{"compound": "Rb3LiCd2H8", "space_group": "P-3m1", "method": "DFT (r2SCAN)", "energy separation ΔE to the next valence band [eV]": 0.06}
{"compound": "RbSb(SO4)2", "space_group": "R32", "method": "DFT (r2SCAN)", "energy separation ΔE to the next valence band [eV]": 0.54}
{"compound": "CsKTl2Te2", "space_group": "P-3m1", "method": "r²SCAN+rVV10", "energy separation ΔE to the next valence band [eV]": 0.00}
{"compound": "RaPdPoO6", "space_group": "P312", "method": "DFT (r2SCAN)", "energy separation ΔE to the next valence band [eV]": 0.08}